Simulation summary

Sc2Ru3Si (space group P6_3/mmc, #194) by r2SCAN meta-GGA (remark: the magnetic order is undecided) → magnetic moment 1.82 μB per formula unit
Ti12MnAl3 (space group P-6m2, #187) by r2SCAN meta-GGA → magnetic moment per formula unit 0.00 μB
La3Al5CrO14 (space group C2) by r2SCAN meta-GGA (remark: another spin order may be lower) → total spin moment 2.00 μB/formula unit
BaNi2V2O8 (space group R-3, #148) by DFT (PBEsol) → total magnetic moment 0.00 μB/formula unit
LaTi2Mn3 (space group P4/mmm, #123) by r2SCAN meta-GGA (remark: doubtful; another spin order may be lower) → magnetic moment per formula unit 7.39 μB
GeSb4S8 (space group F-43m) by r2SCAN meta-GGA → net magnetic moment 0.00 μB per formula unit
Mn4HgSTe4 (space group R3m) by HSE06 hybrid DFT (remark: not the ground state) → net moment 20.0 μB/formula unit
CdZnCl4 (space group I-4, #82) by r2SCAN meta-GGA → net moment 0.00 μB/formula unit
Y4Co3NiSn2 (space group Cm, #8) by r2SCAN meta-GGA (remark: another spin order may be lower) → net moment per formula unit 3.15 μB
Y2IrGe2 (space group C2/m, #12) by r2SCAN+rVV10 → magnetic moment per formula unit 0.00 μB
Nb3Fe8Al9 (space group P4/mmm, #123) by r2SCAN meta-GGA → magnetic moment per formula unit 0.00 μB
Co2NiGe3 (space group P2_12_12_1, #19) by r2SCAN meta-GGA (remark: the magnetic order is undecided) → magnetic moment per formula unit 0.00 μB
EuSn2Sb2 (space group P-3m1, #164) by r2SCAN+rVV10 (remark: the magnetic order is undecided) → total spin moment 0.00 μB/formula unit
SrCa3Lu8O16 (space group Pmn21) by r2SCAN meta-GGA → net moment per formula unit 0.00 μB
InCrO3 (space group R-3, #148) by r2SCAN+U+rVV10 (remark: the magnetic order is undecided) → net moment per formula unit 3.0 μB
Mn4FeGe3 (space group P-31m) by DFT (PBE) → magnetic moment per formula unit 13.07 μB
Cu6SnWS8 (space group P-4m2) by r2SCAN meta-GGA → net magnetic moment 0.00 μB per formula unit
Ni6Cr2O9 (space group P-31m, #162) by HSE06 hybrid DFT → magnetic moment 0.00 μB/formula unit
Ta5ZnB4 (space group P4/m, #83) by DFT (PBE) → net magnetic moment per formula unit 0.00 μB
La5Au2 (space group C2/c, #15) by r2SCAN meta-GGA → total magnetic moment 0.00 μB per formula unit
Mn5TeCl9 (space group P-3m1, #164) by r2SCAN+rVV10 (remark: the magnetic order is undecided) → total spin moment per formula unit 4.06 μB
Mg2ZrS3 (space group P-3m1, #164) by r2SCAN+rVV10 → magnetic moment 0.00 μB/formula unit
Ni2HfSb (space group P6_3/mmc, #194) by r2SCAN meta-GGA → total spin moment 0.00 μB per formula unit
Lu13Ni5 (space group Immm, #71) by r2SCAN meta-GGA → total magnetic moment 1.18 μB per formula unit